Simulation summary

[DFT (PBEsol)] hexagonal CsVF₄ (space group P6̄2m) (remark: another spin order may be lower): total spin moment per formula unit = 2.00 μB